{"formula": "Ag5 Br2 P1 S4", "sg": "Amm2", "xc": "DFT-r2SCAN", "Ag 4d electron count per atom (filled states)": 9.9, "mean energy of the filled silver 4d states measured from the valence band edge [eV]": -2.85, "P 3p electron count per atom (filled states)": 2.8, "S 3p electron count per atom (filled states)": 4.7, "mean energy of the filled sulfur 3p states measured from the valence band edge [eV]": -3.16, "Br 4p electron count per atom (filled states)": 5.6}
{"formula": "F6 In1 Rb2 Tl1", "sg": "R-3", "xc": "DFT-r2SCAN", "Rb 4p electron count per atom (filled states)": 6.0, "mean energy of the filled rubidium 4p states measured from the valence band edge [eV]": -8.63, "Tl 6s electron count per atom (filled states)": 1.8, "mean energy of the filled thallium 6s states measured from the valence band edge [eV]": -1.95, "Tl 6p electron count per atom (filled states)": 0.4, "mean energy of the filled thallium 6p states measured from the valence band edge [eV]": -3.14}
{"formula": "Ag1 In2 Pt2", "sg": "P4/mbm", "xc": "DFT-r2SCAN", "Pt 5d electron count per atom (filled states)": 9.1, "E_F-referenced center of mass of the occupied Pt 5d partial DOS [eV]": -3.27, "Ag 4d electron count per atom (filled states)": 9.8, "E_F-referenced center of mass of the occupied Ag 4d partial DOS [eV]": -4.53, "In 5s electron count per atom (filled states)": 1.1, "E_F-referenced center of mass of the occupied In 5s partial DOS [eV]": -6.49}
{"formula": "Al2 Ga4 La3", "sg": "C2/m", "xc": "DFT-r2SCAN", "Ga 4p electron count per atom (filled states)": 2.3, "E_F-referenced center of mass of the occupied Ga 4p partial DOS [eV]": -2.11, "Al 3p electron count per atom (filled states)": 2.1, "E_F-referenced center of mass of the occupied Al 3p partial DOS [eV]": -2.24}
{"formula": "Au3 Mg5 Zn1", "sg": "P6_3/mcm", "xc": "DFT-r2SCAN", "Au 5d electron count per atom (filled states)": 9.8, "E_F-referenced center of mass of the occupied Au 5d partial DOS [eV]": -5.16, "Zn 3d electron count per atom (filled states)": 10, "E_F-referenced center of mass of the occupied Zn 3d partial DOS [eV]": -7.74}
{"formula": "Ag1 Ba4 Ir1", "sg": "C2/c", "xc": "DFT-r2SCAN", "Ba 5p electron count per atom (filled states)": 6.0, "E_F-referenced center of mass of the occupied Ba 5p partial DOS [eV]": -14.25, "Ir 5d electron count per atom (filled states)": 8.9, "E_F-referenced center of mass of the occupied Ir 5d partial DOS [eV]": -1.98, "Ag 4d electron count per atom (filled states)": 9.9, "E_F-referenced center of mass of the occupied Ag 4d partial DOS [eV]": -4.92}
{"formula": "Br12 Ca7 S1", "sg": "R-3", "xc": "r2SCAN+rVV10", "S 3p electron count per atom (filled states)": 5.5, "mean energy of the filled sulfur 3p states measured from the valence band edge [eV]": -0.66, "Br 4p electron count per atom (filled states)": 5.7, "mean energy of the filled bromine 4p states measured from the valence band edge [eV]": -1.17}
{"formula": "C14H8Fe2N2O8Se2", "sg": "P21", "xc": "r2SCAN+rVV10", "N 2p electron count per atom (filled states)": 2.4, "mean energy of the filled nitrogen 2p states measured from the valence band edge [eV]": -6.71, "H 1s electron count per atom (filled states)": 0.7, "mean energy of the filled hydrogen 1s states measured from the valence band edge [eV]": -6.42, "Fe 3d electron count per atom (filled states)": 6.9, "mean energy of the filled iron 3d states measured from the valence band edge [eV]": -2.13}
{"formula": "Sc4MgGa5", "sg": "P4/mmm", "xc": "DFT-r2SCAN", "Sc 3d electron count per atom (filled states)": 1.9, "E_F-referenced center of mass of the occupied Sc 3d partial DOS [eV]": -2.05, "Ga 4s electron count per atom (filled states)": 1.3, "E_F-referenced center of mass of the occupied Ga 4s partial DOS [eV]": -6.69, "Ga 4p electron count per atom (filled states)": 2.5, "E_F-referenced center of mass of the occupied Ga 4p partial DOS [eV]": -2.86}
{"formula": "Na1 P1 Sr1", "sg": "P-62m", "xc": "r2SCAN+rVV10", "P 3p electron count per atom (filled states)": 4.9, "mean energy of the filled phosphorus 3p states measured from the valence band edge [eV]": -1.07}
{"formula": "F8 Mo1 Pb2 Rb1", "sg": "P2/m", "xc": "r2SCAN+U", "Mo 4d electron count per atom (filled states)": 3.8, "mean energy of the filled molybdenum 4d states measured from the valence band edge [eV]": -2.21, "F 2p electron count per atom (filled states)": 5.6, "mean energy of the filled fluorine 2p states measured from the valence band edge [eV]": -3.78}
{"formula": "Sr6ZnIn5", "sg": "Cmmm", "xc": "DFT-r2SCAN", "Zn 3d electron count per atom (filled states)": 10, "E_F-referenced center of mass of the occupied Zn 3d partial DOS [eV]": -7.20, "In 5s electron count per atom (filled states)": 1.6, "E_F-referenced center of mass of the occupied In 5s partial DOS [eV]": -5.15, "In 5p electron count per atom (filled states)": 2.8, "E_F-referenced center of mass of the occupied In 5p partial DOS [eV]": -1.18}
{"formula": "Al3 Zn1 Zr3", "sg": "C2/m", "xc": "DFT-r2SCAN", "Zr 4d electron count per atom (filled states)": 3.2, "E_F-referenced center of mass of the occupied Zr 4d partial DOS [eV]": -1.49, "Zn 3d electron count per atom (filled states)": 9.9, "E_F-referenced center of mass of the occupied Zn 3d partial DOS [eV]": -7.60, "Al 3p electron count per atom (filled states)": 2.4, "E_F-referenced center of mass of the occupied Al 3p partial DOS [eV]": -2.58}
{"formula": "Sb4 Sn1 Te7", "sg": "P2_1/m", "xc": "r2SCAN+rVV10", "Sn 5s electron count per atom (filled states)": 1.9, "mean energy of the filled tin 5s states measured from the valence band edge [eV]": -6.20, "Sn 5p electron count per atom (filled states)": 2.0, "Sb 5s electron count per atom (filled states)": 1.9, "mean energy of the filled antimony 5s states measured from the valence band edge [eV]": -9.07, "Sb 5p electron count per atom (filled states)": 2.8}
{"formula": "Ba2 Co1 Ga6 Rh1", "sg": "R-3m", "xc": "DFT-r2SCAN", "Ba 5p electron count per atom (filled states)": 5.9, "E_F-referenced center of mass of the occupied Ba 5p partial DOS [eV]": -13.66, "Co 3d electron count per atom (filled states)": 8.0, "E_F-referenced center of mass of the occupied Co 3d partial DOS [eV]": -2.02, "Rh 4d electron count per atom (filled states)": 8.4, "E_F-referenced center of mass of the occupied Rh 4d partial DOS [eV]": -2.58}
{"formula": "Al1 Ba4 Mg3", "sg": "P4/mmm", "xc": "DFT-r2SCAN", "Ba 5p electron count per atom (filled states)": 6.0, "E_F-referenced center of mass of the occupied Ba 5p partial DOS [eV]": -14.15, "Al 3p electron count per atom (filled states)": 2.8, "E_F-referenced center of mass of the occupied Al 3p partial DOS [eV]": -0.88}